When the (110) surface plane of BaNb8O14 in Pbam, No. 55 (outermost layer a half-occupied layer of Ba2O2, subsurface Nb) is calculated with DFT-r2SCAN, the work function is 3.39 eV. When the (001) surface of Zr3AsN in Cmcm (ending in half a plane of ZrAs over Zr) is calculated with DFT-r2SCAN, the work function is 3.78 eV. When the (130) surface plane of Sc3As2S in Immm, No. 71 is calculated with DFT-PBEsol, the work function is 3.60 eV. When the (331) surface of TaRhSn in F-43m (ending in Sn over Rh) is calculated with DFT-r2SCAN, the work function is 4.48 eV. When the (001) surface plane of RuIn3 in P42/mnm, No. 136 (outermost layer RuIn, subsurface In) is calculated with DFT-r2SCAN, the work function is 4.23 eV. When the (101) surface of Ca10Si6F in I-42m (ending in Si over Ca and Ca) is calculated with DFT-r2SCAN, the work function is 3.17 eV. When the (11-20) surface plane of MoPd2 in R-3m, No. 166 (11.0 Å film) is calculated with DFT-r2SCAN, the work function is 4.51 eV. When the (11-20) surface plane of NiAs-type IrSb is calculated with DFT-r2SCAN, the work function is 4.97 eV. When the (10-12) surface plane of ordered LaNiGe0.5Si0.5 in P-6m2, No. 187 (outermost layer NiSi, subsurface 2 La) is calculated with DFT-r2SCAN, the work function is 3.51 eV. When the (001) surface plane of CuHg2GaTe4 in I-4, No. 82 (outermost layer 2 Te, subsurface HgGa) is calculated with r2SCAN+rVV10, the work function is 4.52 eV. We ran DFT-HSE06 on a (110) surface slab of PtPdTe4 (about 12 Å thick (on the ordered crystal's own axes), with Se for the outermost Te) and found that its work function is 4.95 eV. When the (11-20) surface plane of Nb7Ru6B8 in P6/m, No. 175 (outermost layer Nb, subsurface NbB) is calculated with DFT-r2SCAN, the work function is 4.50 eV. When the (10-10) surface plane of BaLa2Se3 in P-3m1, No. 164 (11.3 Å film) is calculated with DFT-PBEsol, the work function is 3.33 eV. We ran DFT-r2SCAN on the (0001) surface plane of ordered ZrSb0.25As0.25P0.5 in P-6m2, No. 187 (outermost layer Zr, subsurface P, Zr and As) and found that its work function is 3.93 eV. We ran DFT-PBEsol on the (110) surface plane of TiAuAl in F-43m, No. 216 (10.7 Å film) and found that its work function is 4.15 eV. When the (101) surface of CoIr3 in I4/mmm (ending in half a plane of Co over Ir) is calculated with DFT-r2SCAN, the work function is 4.79 eV. We ran DFT-r2SCAN on the (001) surface of CrFe6Ge in P4/mmm (ending in 2 Fe over CrFe) and found that its work function is 3.97 eV. We ran DFT-HSE06 on the (100) surface plane of LaRh2B2N in I4/mmm, No. 139 (7.7 Å film) (remark: doubtful: this k-mesh is coarse for a metal) and found that its work function is 3.80 eV. We ran DFT-r2SCAN on the (100) surface plane of SrCoGa4 in Pmma, No. 51 (outermost layer a half-occupied layer of Ga, subsurface Ga and SrCoGa) and found that its work function is 4.08 eV. We ran r2SCAN+rVV10 on the (001) surface plane of Li2NbO3 in Immm, No. 71 and found that its work function is 2.74 eV. When the (100) surface plane of Zr2AuGe2 in P4/mbm, No. 127 (3.4 Å film) is calculated with HISS, the work function is 4.84 eV. When the (10-10) surface plane of Hf3O in R-3c, No. 167 is calculated with DFT-r2SCAN, the work function is 3.20 eV. When the (100) surface of NbRhSi in Pnma (ending in Rh over Si) is calculated with DFT-r2SCAN, the work function is 4.79 eV. When the (100) surface of CoPd5 in Cmmm (5.7 Å film) is calculated with HSE03, the work function is 4.87 eV.